DFT results

hexagonal scandium monotelluride (ScTe) [P6$_{3}$/mmc]
functional: r2SCAN
root-mean-square displacement of Sc along one axis at 298 K: 0.108 Å
root-mean-square displacement of Te along one axis at 298 K: 0.091 Å

α-manganese tetrafluoride
functional: r2SCAN+U
root-mean-square displacement of Mn along one axis at 298 K: 0.091 Å
root-mean-square displacement of F along one axis at 298 K: 0.122 Å

YCo4B4 [P42/nmc]
functional: r2SCAN
root-mean-square displacement of Y along one axis at 298 K: 0.059 Å
root-mean-square displacement of Co along one axis at 298 K: 0.061 Å
root-mean-square displacement of B along one axis at 298 K: 0.076 Å

trigonal LiCrS$_{2}$ [P$\bar{3}$m1]
functional: r2SCAN
root-mean-square displacement of Li along one axis at 298 K: 0.144 Å
root-mean-square displacement of Cr along one axis at 298 K: 0.072 Å
root-mean-square displacement of S along one axis at 298 K: 0.077 Å

tetragonal Mg$_{2}$MnO$_{4}$ [P4$_{1}$22]
functional: r2SCAN+U
root-mean-square displacement of Mg along one axis at 298 K: 0.069 Å
root-mean-square displacement of Mn along one axis at 298 K: 0.054 Å
root-mean-square displacement of O along one axis at 298 K: 0.068 Å

cubic GaV$_{4}$S$_{8}$
functional: r2SCAN
root-mean-square displacement of Ga along one axis at 298 K: 0.076 Å
root-mean-square displacement of V along one axis at 298 K: 0.079 Å
root-mean-square displacement of S along one axis at 298 K: 0.080 Å

orthorhombic barium monoferrite (BaFe$_{2}$O$_{4}$) [Cmc2$_{1}$]
functional: r2SCAN+U
root-mean-square displacement of Ba along one axis at 298 K: 0.096 Å
root-mean-square displacement of Fe along one axis at 298 K: 0.083 Å
root-mean-square displacement of O along one axis at 298 K: 0.110 Å

SrGe2B2O8 [Pnma]
functional: r2SCAN
root-mean-square displacement of Sr along one axis at 298 K: 0.083 Å
root-mean-square displacement of Ge along one axis at 298 K: 0.063 Å
root-mean-square displacement of B along one axis at 298 K: 0.073 Å
root-mean-square displacement of O along one axis at 298 K: 0.092 Å